Calculated properties

film of AuPt on amorphous HfSiO4 by r2SCAN (remark: a learned potential made the glass) -> work function of the parted electrode 5.23 eV, unrelaxed work of separation 0.457 J/m²